PBEsol+DMFT predicts that a (0001) film of Rh2Co (about 13 Å thick ({111} on the underlying cubic axes), with Ir for the outermost Rh) has a largest lasting moment of a d shell in the paramagnet of 0.884 μB, a largest instantaneous moment of a d shell of 1.674 μB and a mass enhancement of the quasiparticles of 1.815. PBEsol+DMFT gives TaPd₃ (No. 194) a largest lasting moment of a d shell in the paramagnet of 0.015 μB, a largest instantaneous moment of a d shell of 0.772 μB and a mass enhancement of the quasiparticles of 1.014. PBEsol+DMFT predicts that Sc₃Rh₂Pt (No. 123) (-3% biaxial strain in (001), no Poisson relaxation) has a largest lasting moment of a d shell in the paramagnet of 0.023 μB, a largest instantaneous moment of a d shell of 1.175 μB and a mass enhancement of the quasiparticles of 1.027. PBEsol+DMFT predicts that Ba₂SrV₃O₉ (No. 164) (remark: doubtful: the run may have ended in a false, metastable or unconverged electronic or spin state) has a largest lasting moment of a d shell in the paramagnet of 0.641 μB, a largest instantaneous moment of a d shell of 1.676 μB and a mass enhancement of the quasiparticles of 1.719. PBEsol+DMFT gives V₂Hf₂C₃ (No. 160) a largest lasting moment of a d shell in the paramagnet of 0.335 μB, a largest instantaneous moment of a d shell of 1.814 μB and a mass enhancement of the quasiparticles of 1.218. PBEsol+DMFT gives Zr₅Nb₃ (No. 123) a largest lasting moment of a d shell in the paramagnet of 0.294 μB, a largest instantaneous moment of a d shell of 1.806 μB and a mass enhancement of the quasiparticles of 1.089. PBEsol+DMFT predicts that a (110) film of MgMnRhPt (thickness ≈ 9 Å, Zn substituted for the outermost Mg) has a largest lasting moment of a d shell in the paramagnet of 4.085 μB and a largest instantaneous moment of a d shell of 4.166 μB. PBEsol+DMFT gives Mo substituting for Fe (Mo_{Fe}) in Co₂FeAl (No. 225) (site fraction 1/8) a largest lasting moment of a d shell in the paramagnet of 2.538 μB and a largest instantaneous moment of a d shell of 2.754 μB. PBEsol+DMFT predicts that NaCuMnTeSe (P3m1) (1 + 1 superlattice) has a largest lasting moment of a d shell in the paramagnet of 4.795 μB and a largest instantaneous moment of a d shell of 4.817 μB. PBEsol+DMFT gives a neutral Ru vacancy (V_{Ru}) in RuRh₃Al₄ (No. 47) (32-atom host supercell) a largest lasting moment of a d shell in the paramagnet of 0.062 μB and a largest instantaneous moment of a d shell of 1.364 μB. PBEsol+DMFT gives Ba₂SrRuS₆ (No. 87) a largest lasting moment of a d shell in the paramagnet of 0.281 μB, a largest instantaneous moment of a d shell of 1.298 μB and a mass enhancement of the quasiparticles of 1.290. PBEsol+DMFT gives RuWCN (No. 109) a largest lasting moment of a d shell in the paramagnet of 0.117 μB, a largest instantaneous moment of a d shell of 1.577 μB and a mass enhancement of the quasiparticles of 1.107. PBEsol+DMFT gives TaFeP (Pnma) a largest lasting moment of a d shell in the paramagnet of 0.096 μB, a largest instantaneous moment of a d shell of 1.659 μB and a mass enhancement of the quasiparticles of 1.204. PBEsol+DMFT predicts that L21 MnCo₂Ge has a largest lasting moment of a d shell in the paramagnet of 3.370 μB and a largest instantaneous moment of a d shell of 3.554 μB. PBEsol+DMFT gives MnTe4 (P4/mcc) (remark: not the ground state) a largest lasting moment of a d shell in the paramagnet of 3.183 μB and a largest instantaneous moment of a d shell of 3.433 μB. PBEsol+DMFT predicts that CuCN₂ (100) (No. 63) (4.5 Å thin film) has a largest lasting moment of a d shell in the paramagnet of 0.013 μB, a largest instantaneous moment of a d shell of 0.420 μB and a mass enhancement of the quasiparticles of 1.004.